First-principles data

Crystal & Symmetry & Functional & Result \\
\hline
AgTiGe & P-62m & PET-OMat-S (machine-learned potential) & unit-cell volume 153.2 Å³; number of formula units Z 3 \\
Sr2La2O5 & R-3m & r²SCAN+rVV10 & unit cell volume (hexagonal axes, Z = 6) 907.7 Å³ \\
KBaSb & F-43m & PET-OMat-S (machine-learned potential) & cell volume (Z = 4) 569.2 Å³ \\
Ga2SbP & P-4m2 & PET-MAD-S 1.6 (machine-learned potential) & unit cell volume 97.32 Å³; number of formula units Z 1 \\
CrB & Cmcm & MACE-MPA-0 (machine-learned potential) & unit cell volume (8 atoms) 65.99 Å³ \\
InAl3AsP3 & Pmm2 & PBEsol & unit-cell volume 177.5 Å³; number of formula units Z 1 \\
Ti3V & Fm-3m & r2SCAN & volume of the unit cell 269.8 Å³; number of atoms in the cell 16; volume per atom 16.86 Å³ \\
TlSbCl4 & P2_1/c & r²SCAN+rVV10 & conventional cell volume 702.0 Å³; number of atoms in the cell 24 \\
AuCu3Sn4 & P-3m1 & PBEsol & unit cell volume (Z = 1) 154.5 Å³ \\
VCu & Pm-3m & PBEsol & unit cell volume (2 atoms) 24.89 Å³; volume per atom 12.45 Å³ \\
CuNiVO4 & Cmcm & PBE+U & unit-cell volume (28 atoms) 313.6 Å³ \\
Ba2ZrPbO6 & P4/mmm & LDA & conventional cell volume (Z = 1) 146.3 Å³ \\
Ba2Cu2Zn15 & R-3m & r2SCAN & cell volume (hexagonal axes) 980.4 Å³; number of atoms in the cell 57 \\
BaAgGaSn2 & I4mm & r²SCAN+SOC & unit-cell volume (10 atoms) 266.2 Å³; volume per atom 26.62 Å³ \\
HfV2Rh9 & P-3m1 & PBEsol & unit cell volume 165.0 Å³; number of formula units Z 1 \\
CaRhSe3 & Cmcm & PBEsol & cell volume 403.2 Å³; number of atoms in the cell 20 \\
Ti2Fe2Rh2GaAl & P-4m2 & BEEF-vdW & unit-cell volume (8 atoms) 106.9 Å³ \\
In3Na5O4 & Pm & SevenNet-l3i5 (machine-learned potential) & volume of the unit cell (Z = 1) 247.3 Å³; volume per atom 20.61 Å³ \\
Sn2STe & Pmc2_1 & LDA & cell volume V 215.3 Å³; number of formula units Z 2 \\
PbNi7B16O32 & C2 & r²SCAN+U & cell volume 903.8 Å³; number of atoms in the cell 112 \\
Rb6ZnTe4 & P6_3mc & r²SCAN+rVV10 & unit cell volume (Z = 2) 934.3 Å³; volume per atom 42.47 Å³ \\
AcHg2 & Imma & PBEsol & cell volume 332.4 Å³; number of atoms in the cell 12 \\
RuZn3 & I4/mmm & r2SCAN & cell volume V (8 atoms) 108.3 Å³ \\
SnF4 & I4/mmm & LDA & unit cell volume 123.6 Å³; number of atoms in the cell 10 \\
Ca2MgO3 & P-3m1 & rigid-ion Morse (force field) & unit-cell volume 73.41 Å³; number of atoms in the cell 6 \\
PbSnTe2 & P2_1/m & rev-vdW-DF2 & unit cell volume (8 atoms) 267.8 Å³ \\
CoMn2Fe3(PO4)6 & P1 & r²SCAN+U & unit cell volume 428.0 Å³; number of formula units Z 1 \\
MgZnAl4O8 & F-43m & rigid-ion Morse (force field) & volume of the conventional unit cell 523.9 Å³; number of formula units Z 4 \\
Sc4Mg3Ag3 & P4mm & r2SCAN & unit-cell volume 418.2 Å³; number of atoms in the cell 20 \\
KAu3Tl2As2 & R-3m & r²SCAN+rVV10 & cell volume (hexagonal axes, 24 atoms) 616.3 Å³ \\
CuAgSc2S3Te & Cm & r2SCAN & volume of the unit cell 391.0 Å³; number of atoms in the cell 16 \\
Ta2WV & P4/mmm & optB88-vdW & volume of the conventional unit cell 65.75 Å³; number of atoms in the cell 4 \\